compound & symmetry & theory & bulk over shear modulus & longitudinal sound speed [km/s] & transverse sound speed [km/s] & mean sound speed [km/s] & Debye temperature [K] & minimum lattice thermal conductivity [W/(m K)] \\
\hline
triclinic IrSi₃P₂ & P1 & r²SCAN & 1.48 & 6.93 & 4.13 & 4.57 & 533 & 1.3 \\